First-principles data

1. C6H12CoN8O8 [P-1]: r2SCAN+rVV10 computed smallest valence-to-conduction band separation at the same k-point 1.60 eV
2. SrB12Cl12 [P31c]: DFT (r2SCAN) computed smallest valence-to-conduction band separation at the same k-point 3.73 eV
3. AgMgInSe3 [Cm]: hybrid DFT (HSE06) computed smallest valence-to-conduction band separation at the same k-point 1.23 eV, computed band gap with SOC 1.19 eV, density 4.84 g/cm^3, energy relative to the most stable decomposition products 18 meV atom⁻¹
4. K2BaGd2O5 [R3m]: hybrid DFT (HSE06) computed smallest valence-to-conduction band separation at the same k-point 4.48 eV
5. Li2Zr2Ir2SnGe [P-4m2]: DFT (r2SCAN) computed smallest valence-to-conduction band separation at the same k-point 2.14 eV, computed band gap with SOC 1.74 eV
6. NH4H2PO2 [Cmme]: hybrid DFT (HSE06) computed smallest valence-to-conduction band separation at the same k-point 6.70 eV, computed band gap with SOC 6.64 eV
7. CaTi2SnO6 [Amm2]: hybrid DFT (HSE06) computed smallest valence-to-conduction band separation at the same k-point 2.87 eV
8. Hf3SiO8 [P-43m]: DFT (r2SCAN) computed smallest valence-to-conduction band separation at the same k-point 4.85 eV
9. KV2O4(IO3)3 [Ima2], on the r2SCAN structure: hybrid DFT (HSE06) computed smallest valence-to-conduction band separation at the same k-point 2.82 eV
10. Ca4Sb2Te [I-42d]: hybrid DFT (HSE06) computed smallest valence-to-conduction band separation at the same k-point 2.10 eV
11. Mg3Sc2UN6 [C2/m]: hybrid DFT (HSE06) computed smallest valence-to-conduction band separation at the same k-point 2.73 eV, computed band gap with SOC 2.63 eV, computed spin-orbit-corrected direct band-gap energy 2.63 eV
12. beta-Y2Si2O7 [C2/m]: hybrid DFT (HSE06) computed smallest valence-to-conduction band separation at the same k-point 6.60 eV, computed band gap with SOC 6.60 eV